Simulation summary

HSE06 + spin-orbit coupling run on TaAgF₆ (space group P4₂/mcm), conduction electrons (remark: The electrons are so heavy that they may hop rather than move in bands, which the calculation assumes) finished: maximum power factor divided by relaxation time at 300 K = 3.7 ×10¹⁰ W/(m K² s), maximum power factor divided by relaxation time at 600 K = 4.4 ×10¹⁰ W/(m K² s), maximum power factor divided by relaxation time at 900 K = 3.7 ×10¹⁰ W/(m K² s)
r²SCAN with HSE06 band edges run on Ti₂BaO₅ (space group Pnma), oxygen vacancy (V_O), Wyckoff 4c, x = 0.27, y = 0.25, z = 0.72 (remark: further charges may be stable) finished: ZPL for capture of a valence-band hole (initial charge state +1) = 3.72 eV, relaxation energy E_rel (hole capture, initial charge +1) = 0.74 eV, mean phonon energy Eph for capture of a hole by the +1 charge state = 85 meV, Huang–Rhys factor S (lower bound, hole capture, q = +1) = 8.7, classical hole capture barrier (q = +1) = 3.02 eV, vertical emission energy for radiative hole capture by the +1 state = 2.98 eV
DFT (LDA) run on Ag₃Au (space group I4/mmm) finished: electronic density of states near the Fermi level (within about 0.2 eV) = 0.270 states/eV per atom, mean carrier speed at the Fermi energy = 12.61 10⁵ m/s
r²SCAN+U+rVV10 run on MnHgRb₂Br₆ (space group C2/m) finished: energy separation to the next valence band of the same spin = 0.47 eV
r²SCAN+rVV10 run on Tl₃TeS₃ (space group C2/m) finished: density of states at the Fermi energy = 0.081 per eV per atom
r²SCAN+rVV10 run on RuCs₂Cl₅F (space group I4mm) finished: calculated VBM–CBM gap = 0.59 eV
DFT-r2SCAN run on RhLiS₂ (space group P3̄m1), at a temperature of 600 K finished: lattice thermal conductivity along the a axis within a single 100 nm grain = 5.3 W m-1 K-1, phonon thermal conductivity in the b direction inside one 100 nm grain = 5.3 W m-1 K-1, single-grain lattice thermal conductivity κl (c axis, 100 nm grain) = 0.77 W m-1 K-1
DFT-r2SCAN run on NbScSi (space group P4/nmm) finished: average volume per atom = 18.6 A^3/atom
DFT-r2SCAN run on Rh₂S₃O₁₂ (space group R3̄) finished: energy above the convex hull = 0.0 meV/atom, atomization energy per atom = 4.36 eV/atom, D_calc = 3.88 g/cm3 [observed: density = 3.94 g/cm³]
DFT-r2SCAN run on Sn₃MoNb₁₂ (space group Pmmm) finished: occupation n_4d per Nb atom = 4.3, occupied Nb 4d band center relative to the Fermi level = -1.88 eV, occupation n_4d per Mo atom = 5.2, occupied Mo 4d band center relative to the Fermi level = -2.00 eV, occupation n_5s per Sn atom = 1.2, occupied Sn 5s band center relative to the Fermi level = -8.43 eV
DFT-r2SCAN run on TaPd6Cu5 (space group Cmmm) finished: worst-axis ρ0λ = 24.9 ×10⁻¹⁶ Ω m²
DFT-HSE06 run on VSiO₃ (space group C2/c) finished: calculated VBM–CBM gap = 3.43 eV